Calculated properties

Q: What does r²SCAN give for the lanthanum gallium silicide La2GaSi3 (space group Imm2)?
A: The Fermi-level DOS projected onto La 5d orbitals (per eV per La atom) is 0.42, the Fermi-level DOS projected onto La 4f orbitals (per eV per La atom) is 0.12, the Fermi-level DOS projected onto Ga 4s orbitals (per eV per Ga atom) is 0.085, the Fermi-level DOS projected onto Ga 4p orbitals (per eV per Ga atom) is 0.17 and the Fermi-level DOS projected onto Si 3p orbitals (per eV per Si atom) is 0.17.

Q: What does r²SCAN give for the cobalt nickel antimonide CoNiSb6 (space group C2/m)?
A: The Fermi-level DOS projected onto Co 3d orbitals (per eV per Co atom) is 0.72, the Fermi-level DOS projected onto Ni 3d orbitals (per eV per Ni atom) is 0.61, the Fermi-level DOS projected onto Sb 5s orbitals (per eV per Sb atom) is 0.071 and the Fermi-level DOS projected onto Sb 5p orbitals (per eV per Sb atom) is 0.22.

Q: What does r²SCAN give for Sc6Zn5 (space group Immm)?
A: The Fermi-level DOS projected onto Sc 3d orbitals (per eV per Sc atom) is 1.26 and the Fermi-level DOS projected onto Zn 3d orbitals (per eV per Zn atom) is 0.023.

Task: estimate the r²SCAN result for NiZnBi (space group P21/m).
Answer: Fermi-level DOS projected onto Ni 3d orbitals (per eV per Ni atom) 0.38, Fermi-level DOS projected onto Zn 3d orbitals (per eV per Zn atom) 0.006, Fermi-level DOS projected onto Bi 6s orbitals (per eV per Bi atom) 0.028 and Fermi-level DOS projected onto Bi 6p orbitals (per eV per Bi atom) 0.30

Q: What does r²SCAN+rVV10 give for La4Sb3Te (space group I4/mmm)?
A: The Fermi-level DOS projected onto La 5d orbitals (per eV per La atom) is 0.42, the Fermi-level DOS projected onto La 4f orbitals (per eV per La atom) is 0.065, the Fermi-level DOS projected onto Sb 5s orbitals (per eV per Sb atom) is 0.001, the Fermi-level DOS projected onto Sb 5p orbitals (per eV per Sb atom) is 0.074, the Fermi-level DOS projected onto Te 5s orbitals (per eV per Te atom) is 0.001 and the Fermi-level DOS projected onto Te 5p orbitals (per eV per Te atom) is 0.038.

Task: estimate the r²SCAN result for Y8P4Se3 (space group C2/m).
Answer: Fermi-level DOS projected onto Y 4d orbitals (per eV per Y atom) 0.69, Fermi-level DOS projected onto P 3p orbitals (per eV per P atom) 0.081 and Fermi-level DOS projected onto Se 4p orbitals (per eV per Se atom) 0.076

Task: estimate the r²SCAN result for the lanthanum gold carbide La3AuC (space group C2/m).
Answer: Fermi-level DOS projected onto La 5d orbitals (per eV per La atom) 0.61, Fermi-level DOS projected onto La 4f orbitals (per eV per La atom) 0.053, Fermi-level DOS projected onto Au 5d orbitals (per eV per Au atom) 0.042 and Fermi-level DOS projected onto C 2p orbitals (per eV per C atom) 0.14

Q: What does r²SCAN give for the scandium aluminum oxide Sc3AlO (space group Pm-3m)?
A: The Fermi-level DOS projected onto Sc 3d orbitals (per eV per Sc atom) is 0.95, the Fermi-level DOS projected onto Al 3p orbitals (per eV per Al atom) is 0.037 and the Fermi-level DOS projected onto O 2p orbitals (per eV per O atom) is 0.056.